DFT results

Cu2NiCo [P4/mmm] by DFT (PBEsol) → D(E) averaged from about 0.4 eV below to about 0.4 eV above E<sub>F</sub> 1.277 states/eV per atom, spin polarization near E<sub>F</sub> -71.68 %, ω<sub>max</sub>(Γ) of the simulation cell 295.3 cm⁻¹, maximum local spin moment 1.572 μB
Pt<sub>16</sub>Ni<sub>2</sub>Nb<sub>9</sub> [C2/m, #12], widely separated impurity pair by HSE06 hybrid DFT → D(E) averaged from about 0.4 eV below to about 0.4 eV above E<sub>F</sub> 0.455 states/eV per atom
TaTiGe [I4/mmm, #139], Zr-for-Ta substitution (Zr<sub>Ta</sub>), site fraction 1/10 by r2SCAN meta-GGA → D(E) averaged from about 0.4 eV below to about 0.4 eV above E<sub>F</sub> 0.615 states/eV per atom
NiLaB<sub>2</sub> [Amm2, #38] by HSE06 hybrid DFT → D(E) averaged from about 0.4 eV below to about 0.4 eV above E<sub>F</sub> 0.376 states/eV per atom, G<sub>H</sub> 52.73 GPa, isotropic Young's modulus in the Voigt–Reuss–Hill (VRH) scheme 137.9 GPa, ω<sub>max</sub>(Γ) of the simulation cell 1030 cm⁻¹, VRH Poisson's ratio 0.307, longitudinal wave velocity of the polycrystalline aggregate 5.650 km/s
InY<sub>3</sub>O [Pm-3m, #221], Sn-for-In substitution (Sn<sub>In</sub>), site fraction 1/8 by r2SCAN meta-GGA → D(E) averaged from about 0.4 eV below to about 0.4 eV above E<sub>F</sub> 0.669 states/eV per atom
V<sub>6</sub>ON<sub>5</sub> [I4/mmm, #139], in the Nb<sub>6</sub>ON<sub>5</sub> lattice by r2SCAN meta-GGA → D(E) averaged from about 0.4 eV below to about 0.4 eV above E<sub>F</sub> 0.661 states/eV per atom, spin polarization near E<sub>F</sub> 10.60 %, maximum local spin moment 1.277 μB
NbTi<sub>3</sub>Zr<sub>2</sub>N<sub>6</sub> [P3m1, #156], neutral Nb-on-Zr antisite defect (Nb<sub>Zr</sub>) (site 2 of 2), calculated in a cell of 48 atoms by r²SCAN+D3(BJ)-ATM (remark: doubtful: the cells may differ in a second way, such as a distortion that only some of them made, so their differences needn't come from the stated change) → D(E) averaged from about 0.4 eV below to about 0.4 eV above E<sub>F</sub> 0.384 states/eV per atom
VRuCo2 [P4/mmm] by HSE06 hybrid DFT → D(E) averaged from about 0.4 eV below to about 0.4 eV above E<sub>F</sub> 0.545 states/eV per atom, ω<sub>max</sub>(Γ) of the simulation cell 318.7 cm⁻¹
Ir<sub>3</sub>Sr<sub>2</sub>O<sub>8</sub> [C2/m, #12] by r2SCAN meta-GGA → D(E) averaged from about 0.4 eV below to about 0.4 eV above E<sub>F</sub> 0.332 states/eV per atom, spin polarization near E<sub>F</sub> -23.10 %, maximum local spin moment 0.401 μB
BaSi2 [Cmmm] by DFT-LDA → D(E) averaged from about 0.4 eV below to about 0.4 eV above E<sub>F</sub> 0.535 states/eV per atom
Zn<sub>2</sub>GdSiGe [P4/nmm, #129] by DFT-LDA → D(E) averaged from about 0.4 eV below to about 0.4 eV above E<sub>F</sub> 0.729 states/eV per atom, spin polarization near E<sub>F</sub> -54.00 %, maximum local spin moment 6.849 μB
ordered ZrIn<sub>0.5</sub>Al<sub>0.5</sub> [P4/mmm, #123], Cd-for-Al substitution (Cd<sub>Al</sub>), site fraction 1/8 by HSE06 hybrid DFT → D(E) averaged from about 0.4 eV below to about 0.4 eV above E<sub>F</sub> 0.524 states/eV per atom
PtMg<sub>11</sub>Sr [P-1, #2] by vdW-DF-cx → D(E) averaged from about 0.4 eV below to about 0.4 eV above E<sub>F</sub> 0.486 states/eV per atom
Al<sub>3</sub>RhTa<sub>2</sub> [P6<sub>3</sub>/mmc, #194] by mBEEF → D(E) averaged from about 0.4 eV below to about 0.4 eV above E<sub>F</sub> 0.535 states/eV per atom
V<sub>3</sub>HfO<sub>8</sub> [C2/m, #12] by AM05 → D(E) averaged from about 0.4 eV below to about 0.4 eV above E<sub>F</sub> 0.550 states/eV per atom, spin polarization near E<sub>F</sub> 91.18 %, maximum local spin moment 1.048 μB
Rh<sub>3</sub>Mg<sub>2</sub>Ge<sub>2</sub> [R-3m, #166], neutral Ge vacancy (V<sub>Ge</sub>), calculated in a cell of 28 atoms by HSE06 hybrid DFT → D(E) averaged from about 0.4 eV below to about 0.4 eV above E<sub>F</sub> 0.349 states/eV per atom
VNbTi<sub>4</sub>Si<sub>4</sub> [P4/m, #83] by HSE06 hybrid DFT → D(E) averaged from about 0.4 eV below to about 0.4 eV above E<sub>F</sub> 0.387 states/eV per atom, G<sub>H</sub> 110.3 GPa, isotropic Young's modulus in the Voigt–Reuss–Hill (VRH) scheme 273.0 GPa, ω<sub>max</sub>(Γ) of the simulation cell 486.6 cm⁻¹, Ti<sub>2</sub>NbSi<sub>2</sub>–Ti<sub>2</sub>VSi<sub>2</sub> mixing energy (P4/mbm endmembers as reference) 7.871 meV per atom, VRH Poisson's ratio 0.238
HfPdSi [P21/m] by r2SCAN meta-GGA → D(E) averaged from about 0.4 eV below to about 0.4 eV above E<sub>F</sub> 0.281 states/eV per atom
GaPt<sub>5</sub> [P2/m, #10] by rSCAN → D(E) averaged from about 0.4 eV below to about 0.4 eV above E<sub>F</sub> 0.769 states/eV per atom
BiPd<sub>2</sub>Sr [R-3m, #166], P-for-Bi substitution (P<sub>Bi</sub>), site fraction 1/8 by rev-vdW-DF2 (remark: doubtful) → D(E) averaged from about 0.4 eV below to about 0.4 eV above E<sub>F</sub> 0.477 states/eV per atom
Ge<sub>5</sub>Si<sub>2</sub>C [Pm, #6] by v2-sregTM → D(E) averaged from about 0.4 eV below to about 0.4 eV above E<sub>F</sub> 0.104 states/eV per atom
CoPt2Al [P4/mmm] by r2SCAN meta-GGA → D(E) averaged from about 0.4 eV below to about 0.4 eV above E<sub>F</sub> 0.389 states/eV per atom, spin polarization near E<sub>F</sub> -46.01 %, maximum local spin moment 1.941 μB
MnLiAsO [Pmma, #51] by DFT (PBEsol) → D(E) averaged from about 0.4 eV below to about 0.4 eV above E<sub>F</sub> 0.177 states/eV per atom, maximum local spin moment 2.628 μB
AlV<sub>3</sub> [Pm-3n, #223] by HISS → D(E) averaged from about 0.4 eV below to about 0.4 eV above E<sub>F</sub> 0.563 states/eV per atom, spin polarization near E<sub>F</sub> -35.45 %, maximum local spin moment 0.611 μB